{"compound": "CaNi5Si3", "space_group": "Cmcm", "method": "r²SCAN", "interband ε_2 at 0.5 eV": 69, "interband ε_2 at 0.75 eV": 45, "interband ε_2 at 1 eV": 34, "interband ε_2 at 1.25 eV": 37, "interband ε_2 at 1.5 eV": 25, "interband ε_2 at 2 eV": 18}
{"compound": "GaPd2SbZr2", "space_group": "I-42d", "system": "at 300 kelvin", "method": "r²SCAN", "size of cubic forces relative to harmonic forces in per cent for classical thermal motion": 14, "100 × τ_4ph⁻¹/τ_total⁻¹ for heat-carrying modes": 5, "percentage of κ_lat carried by phonon coherences": 2}
{"compound": "Ba2Ge3Zn2", "space_group": "C2/m", "method": "r²SCAN", "magnetization M [Bohr magnetons per atom]": 0.00}
{"compound": "CoSb2 (cobalt diantimonide)", "space_group": "Pnnm", "method": "r²SCAN", "percent change in lattice parameter a per 1% change in volume": 0.16, "percent change in lattice parameter b per 1% change in volume": 0.29, "percentage change in lattice constant c for a volume change of 1%": 0.55}
{"compound": "Ga2RuSc2", "space_group": "C2/m", "method": "r²SCAN", "shortest Ru–Ga bond length [Å]": 2.48, "nearest-neighbour Ga–Ga distance [Å]": 2.58, "shortest Sc–Ru bond length [Å]": 2.70}
{"compound": "chalcopyrite zinc germanium phosphide", "method": "r²SCAN", "shear modulus of elasticity [GPa]": 55, "modulus of elasticity in tension [GPa]": 136}
{"compound": "LaYCo2Sn2C", "space_group": "Cm", "method": "r²SCAN", "PDOS(E_F) of lanthanum 5d orbitals per eV per atom of La": 0.54, "PDOS(E_F) of lanthanum 4f orbitals per eV per atom of La": 0.070, "PDOS(E_F) of yttrium 4d orbitals per eV per atom of Y": 0.52, "PDOS(E_F) of cobalt 3d orbitals per eV per atom of Co": 0.82, "PDOS(E_F) of tin 5s orbitals per eV per atom of Sn": 0.019, "PDOS(E_F) of tin 5p orbitals per eV per atom of Sn": 0.29}
{"compound": "H24Ni7Sr8", "space_group": "I4/mmm", "method": "r2SCAN, for the best-conducting or the mean polarisation", "energy of the first plasmon for the polarisation of highest conductivity or averaged over polarisations [eV]": 1.97}
{"compound": "hexagonal lithium cadmium borate", "system": "at 300 kelvin", "method": "r²SCAN", "median group velocity v_g of the heat carriers in the direction of maximum thermal conductivity [km/s]": 2.9, "κ-weighted median phonon lifetime for transport along the most conductive direction [ps]": 7.6}
{"compound": "I3NbSe", "space_group": "C2/c", "method": "r2SCAN+rVV10", "heat of formation [eV atom⁻¹]": -0.63}
{"compound": "MnGa(001)/Bi(01-15)", "method": "r2SCAN+rVV10", "ideal work of separation (W_sep) [J/m^2]": 1.59, "shortest interatomic distance across the interface [Å]": 2.76}
{"compound": "scheelite-type praseodymium arsenate", "system": "at 300 kelvin", "method": "r²SCAN", "50% thermal conductivity accumulation frequency at 100 nm grain size [1/cm]": 89, "90% thermal conductivity accumulation frequency at 100 nm grain size [1/cm]": 225}